Computed values

Within PBEsol+DMFT, the CsCl-type RhGa(110) surface (slab thickness = 6.4 Å) is found to have a Sommerfeld coefficient of 2.446 mJ/(mol K²).

Within PBEsol+DMFT, TiTaW in No. 156 is found to have a Sommerfeld coefficient of 8.133 mJ/(mol K²).